## Li4Mn3Ti3Sn2O16 in Cm
r2SCAN+U results
other spins edge below the valence band top: 1.14 eV
other spins edge above the conduction band bottom: 0.01 eV

## C2H2CdIN3S in Pbcn
r2SCAN+rVV10 shifted to the HSE06 gap results
refractive index at long wavelengths: 1.96
electronic permittivity: 3.85
refractive index at 589 nm: 2.02
birefringence at long wavelengths: 0.145
birefringence at 589 nm: 0.163
Abbe number: 21